DFT results

SevenNet-0 (machine-learned potential) gives V6Zn2N (P4/mmm) a Voigt–Reuss–Hill shear modulus of 27.06 GPa, a Young's modulus (Voigt–Reuss–Hill average) of 77.50 GPa, an elastic stiffness coefficient c11 of 275.9 GPa, an elastic stiffness coefficient c12 of 139.9 GPa, an elastic stiffness coefficient c13 of 161.7 GPa and an elastic stiffness coefficient c33 of 229.0 GPa.
r²SCAN shifted to the HSE06 gap predicts that Rb4PaNp3O12 (C2/m) has a refractive index at 589 nm for light polarized along b of 2.02, a refractive index n for 589 nm light polarised at 3° to the c axis of 2.05 and a refractive index n for 589 nm light polarised nearly normal to the b–c plane of 2.10.